Compound & Space group & Method & Result \\
\hline
CaCr$_2$B$_6$ & Immm & MACE-MPA-0 (machine-learned potential) & unit cell volume 164.9 Å³; number of atoms in the cell 18 \\
Rh$_3$AgB$_4$ & Pmm2 & GGA-PBE & volume of the conventional unit cell 85.58 Å³; number of formula units Z 1; volume per atom 10.70 Å³ \\
TiO$_2$ & Cmc2$_1$ & MACE-MPA-0 (machine-learned potential) & unit cell volume 597.2 Å³; number of atoms in the cell 24; volume per atom 24.88 Å³ \\
Zr$_5$SnSi$_2$ & I4/mcm & r²SCAN & volume of the unit cell 651.3 Å³; number of atoms in the cell 32 \\
ScHf5N6 & C2/m & r²SCAN & unit cell volume (Z = 2) 276.7 Å³ \\
Co$_2$PtAl$_3$ & P4/mmm & r²SCAN & conventional cell volume (Z = 1) 73.81 Å³ \\
Gd2S3-type Sc2O3 & Pnma & r²SCAN & volume of the conventional unit cell (Z = 4) 206.4 Å³ \\
BiAl2Se4 & No. 126 & r²SCANh & cell volume V 779.5 Å³; number of formula units Z 4; volume per atom 27.84 Å³ \\
Cd3Zn2SeTe4 & R3m & PET-MAD-S 1.6 (machine-learned potential) & conventional cell volume (hexagonal axes) 935.7 Å³; number of formula units Z 3 \\
Hf$_4$Sn$_2$SiGeO$_{16}$ & Pmmm & AM05 & unit-cell volume 273.9 Å³; number of atoms in the cell 24; volume per atom 11.41 Å³ \\
Y$_2$SbO$_2$ & I4/mmm & SevenNet-l3i5 (machine-learned potential) & unit-cell volume 201.2 Å³; number of formula units Z 2 \\
Sr$_2$Sn$_2$V$_4$WMoO$_{22}$ & P1 & r²SCAN & unit cell volume (32 atoms) 467.2 Å³; volume per atom 14.60 Å³ \\
Ba$_6$Ru$_2$NH$_{12}$F & P4/mnc & r²SCAN & unit cell volume (Z = 2) 656.0 Å³; volume per atom 14.91 Å³ \\
Mg2AuAs & Fm-3m & vdW-DF & unit cell volume 318.4 Å³; number of atoms in the cell 16; volume per atom 19.90 Å³ \\
YFeO$_3$ & R-3c & SCAN+rVV10 & unit cell volume (hexagonal axes, Z = 6) 336.1 Å³ \\
ScAlO$_3$ & R3c & GGA-PBEsol & unit cell volume (hexagonal axes) 292.6 Å³; number of atoms in the cell 30 \\